Computed values

ZrTaSi (P4/nmm) by optB86b-vdW => volume of the conventional unit cell 108.4 Å³, number of atoms in the cell 6
YIrZn (#62) by r2SCAN => conventional cell volume (12 atoms) 225.8 Å³, volume per atom 18.82 Å³
wurtzite CdS by TPSS => volume of the conventional unit cell (Z = 2) 104.7 Å³
Pb₃HfNb₂O₉ (#65) by LDA => cell volume V (Z = 2) 393.6 Å³, volume per atom 13.12 Å³
NaYZn₆P₅ (#107) by PBE => volume of the conventional unit cell (Z = 2) 487.7 Å³, volume per atom 18.76 Å³
LaPdCu₂ (#160) by AM05 => cell volume (hexagonal axes, Z = 3) 223.6 Å³
Tl₂PbSiTe₄ (#121) by r2SCAN+rVV10 => volume of the unit cell (16 atoms) 529.3 Å³
MgHgIn₄S₈ (#216) by PET-MAD-S 1.6 (machine-learned potential) => volume of the unit cell 1283 Å³, number of formula units Z 4, volume per atom 22.90 Å³